First-principles data

When CaPb2AuO6 in Cmmm is calculated with DFT-r2SCAN, the unit cell volume is 294.4 Å³ and the number of atoms in the cell is 20.
When Ca2TaN3 in C2/m is calculated with SevenNet-0 (machine-learned potential), the unit cell volume is 313.3 Å³, the number of atoms in the cell is 24 and the volume per atom is 13.05 Å³.
We ran DFT-r2SCAN on Nb3YO6 in No. 182 and found that its cell volume (20 atoms) is 259.2 Å³ and its volume per atom is 12.96 Å³.
When SnTh2 in No. 140 is calculated with DFT-r2SCAN, the unit-cell volume is 376.0 Å³ and the number of atoms in the cell is 12.
When NaAg3ZrSe4 in P-43m is calculated with PET-OMat-S+D3(BJ) (machine-learned potential), the unit cell volume (Z = 1) is 241.4 Å³.
When Ga3N2As in No. 156 is calculated with DFT-PBEsol, the unit cell volume (6 atoms) is 89.62 Å³.
When AgPd2Mg2 in No. 127 is calculated with DFT-r2SCAN, the unit cell volume is 167.9 Å³ and the number of atoms in the cell is 10.
When CuSe in Cmcm is calculated with r2SCAN+D3(BJ), the unit cell volume is 461.6 Å³ and the number of formula units Z is 12.
We ran r2SCAN+U on Mn7F16 in No. 148 and found that its volume of the conventional unit cell (hexagonal axes, Z = 3) is 941.2 Å³ and its volume per atom is 13.64 Å³.
When Al2GaFeMn2 in No. 123 is calculated with DFT-r2SCAN, the unit cell volume (6 atoms) is 81.66 Å³ and the volume per atom is 13.61 Å³.
When Ag3K2RbSb2 in No. 166 is calculated with DFT-PBEsol, the unit-cell volume (hexagonal axes) is 731.7 Å³ and the number of atoms in the cell is 24.
When NbHfY2O7 in No. 8 is calculated with MACE-MPA-0 (machine-learned potential), the cell volume V is 607.3 Å³, the number of formula units Z is 4 and the volume per atom is 13.80 Å³.